| Crystal | Space group | System | Theory | Result |
|---|---|---|---|---|
| tetragonal Nb2Ir2In | P4/mbm | - | PBEsol+DMFT | electronic heat capacity coefficient 6.635 mJ/(mol K²) |
| hexagonal Sc5Si3 | P63/mcm | element: Sc | a learned potential, harmonic, on a structure that the potential relaxed and DFT didn't | upper-to-lower edge frequency ratio of the lowest phonon band gap (machine-learning potential, 1 if no gap) 1; MLIP zero-point energy E_ZPE 42.2 meV/atom; MLIP vibrational entropy S_vib at 298 K 204.8 J/(mol K); centroid of the Sc partial VDOS from a machine-learned force field (MLFF) 205 cm^-1; single-axis rms vibrational amplitude of scandium at 298 K with a machine learning interatomic potential 0.077 Å |
| tetragonal CoGa3 | P42/mnm | - | r²SCAN | isochoric molar heat capacity at 50 K 32.4 J/(mol K); isochoric molar heat capacity at 100 K 63.6 J/(mol K); isochoric molar heat capacity at 200 K 87.2 J/(mol K); isochoric molar heat capacity at 298 K 93.6 J/(mol K); isochoric molar heat capacity at 600 K 98.0 J/(mol K); isochoric molar heat capacity at 1000 K 99.2 J/(mol K) |
| AmSF | P4/nmm | - | r²SCAN | formation energy relative to the convex hull 8 meV/atom; E_coh per atom 4.94 eV per atom; N(E_F) 0.76 per eV per atom; bare linear specific-heat coefficient γ_b 5.34 mJ/(mol K²); crystallographic density D_x 9.25 g/cm³; formation energy per atom including spin-orbit coupling -2.948 eV per atom |